Computed values

We ran r²SCAN on Ba<sub>2</sub>Ti<sub>2</sub>Fe<sub>2</sub>As<sub>4</sub>O in No. 139 and found that its distance of the first peak above the first inflection is 0.5 eV.